Simulation summary

Q: What does r2SCAN+U+rVV10 give for a neutral Br vacancy in Cs$_{3}$CoBr$_{5}$ (I4/mcm, no. 140) (site 16l at 0.15 0.65 0.34, Br-rich)?
A: The total magnetic moment change ΔM is -1 Bohr magnetons.

Task: estimate the r2SCAN+U result for a neutral Co vacancy in Y$_{2}$CoMnO$_{6}$ (P2$_{1}$/c, no. 14) (Co-rich).
Answer: total magnetic moment change ΔM -1 Bohr magnetons

Q: What does r2SCAN+rVV10 give for a neutral Ba vacancy in BaS$_{6}$ (Pbca, no. 61) (Ba-rich)?
A: The total magnetic moment change ΔM is 0.0 Bohr magnetons.

Q: What does r²SCAN give for a neutral Mg vacancy in clinopyroxene MgGeO3 (C2/c) (site 4e at 0 0.09 0.25, Mg-rich)?
A: The total magnetic moment change ΔM is 0.0 Bohr magnetons.